r²SCAN gives SrPd2Ge (Pnma, no. 62) a states at the Fermi level per eV per atom of its element (Sr 4d) of 0.29, a states at the Fermi level per eV per atom of its element (Pd 4d) of 0.23, a states at the Fermi level per eV per atom of its element (Ge 4s) of 0.036 and a states at the Fermi level per eV per atom of its element (Ge 4p) of 0.57.